Computed values

Compound; Space group; Method; Result
Al2In4N5P; P3m1; vdW-DF3-opt2; conventional cell volume (12 atoms) 182.7 Å³
aluminum indium nitride (AlIn5N6); P31m; MACE-MPA-0 (machine-learned potential); "conventional cell volume 180.7 Å³; number of atoms in the cell 12"
V4CAs3; P63/mmc; r²SCAN; "conventional cell volume (16 atoms) 213.1 Å³; volume per atom 13.32 Å³"
Pt2Se4Te2V; C2/m; optPBE-vdW; "conventional cell volume 430.3 Å³; number of formula units Z 2"